{"formula": "MgMo₂O₄(211) surface", "sg": "Fd3̄m", "xc": "r2SCAN+U", "remark": "may be polar", "E_surf [J m⁻²]": 1.87}
{"formula": "ScCrC2", "sg": "Pmmn", "case": "(111) surface", "xc": "DFT (r2SCAN)", "E_surf [J m⁻²]": 1.96}
{"formula": "Er(OH)3", "sg": "P63/m", "case": "(10-11) surface, ending in half a plane of H over O, half a plane of H and O", "xc": "DFT (r2SCAN)", "E_surf [J m⁻²]": 0.51}
{"formula": "Cs₂S₂ (dicesium disulfide)", "sg": "Immm", "case": "(011) surface", "xc": "DFT (r2SCAN)", "E_surf [J m⁻²]": 0.10}
{"formula": "Nb3Mo2Ru", "sg": "Cmmm", "case": "(010) surface, 13.5 Å film", "xc": "hybrid DFT (HSE06)", "remark": "doubtful: it includes the strain energy of another functional's geometry", "E_surf [J m⁻²]": 2.83}
{"formula": "La2GeAs", "sg": "Cmcm", "case": "(111) surface", "xc": "DFT (r2SCAN)", "E_surf [J m⁻²]": 0.70}
{"formula": "orthorhombic zinc tin nitride(010) surface", "sg": "Pna2₁", "xc": "r2SCAN+rVV10", "E_surf [J m⁻²]": 1.84}
{"formula": "Bi₂TeSe₂(101̄7) surface", "sg": "R3̄m", "xc": "r2SCAN+rVV10", "E_surf [J m⁻²]": 0.48}